DFT results

NaCl-type ZnSe was studied in PBE+D3(BJ), where its unit cell volume equals 148.3 Å³, its number of atoms in the cell equals 8 and its volume per atom equals 18.54 Å³.
Al₃Cu₆Sr₂ [R-3c] was studied in r²SCAN, where its unit cell volume (hexagonal axes) equals 1163 Å³, its number of formula units Z equals 6 and its volume per atom equals 17.62 Å³.
VBaF₄ [Cmc2₁] was studied in r²SCAN+U, where its unit cell volume equals 371.8 Å³ and its number of atoms in the cell equals 24.
Ga₃SbAs₂ [C222₁] was studied in r²SCAN+rVV10, where its unit cell volume equals 584.9 Å³ and its number of atoms in the cell equals 24.
Y₂CaP [R-3m] was studied in r²SCAN+rVV10, where its unit cell volume (hexagonal axes) equals 379.1 Å³ and its number of formula units Z equals 3.
Ge₃TeS₃Se₂ [P3m1] was studied in r²SCAN+D3(BJ), where its unit cell volume (Z = 1) equals 197.4 Å³.
GaSbO₄ [C2/m] was studied in CHGNet 0.3.0+D3(BJ) (machine-learned potential), where its unit cell volume equals 306.5 Å³ and its number of atoms in the cell equals 24.
Within PET-OMat-S (machine-learned potential), NbRbTe₃ [Cmc2₁] is found to have a unit cell volume of 709.9 Å³ and a number of atoms in the cell of 20.
Within r²SCAN, CdSc₂Mg [P4/mmm] is found to have a unit cell volume (4 atoms) of 89.32 Å³.
Within r²SCAN, AlCdON [Pmc2₁] is found to have a unit cell volume (8 atoms) of 103.7 Å³ and a volume per atom of 12.96 Å³.
Within GGA-PBEsol, GaInSc₄Y₂N₈ [Pm] is found to have a unit cell volume (16 atoms) of 190.6 Å³.
Within PET-OMAD-S (machine-learned potential), TlSbTe2 [R-3m] is found to have a unit cell volume (hexagonal axes, Z = 3) of 386.6 Å³.